Calculated properties

LAK run on yttrium gallium garnet (Y3Ga5O12) finished: energy of formation = -2.85 eV per atom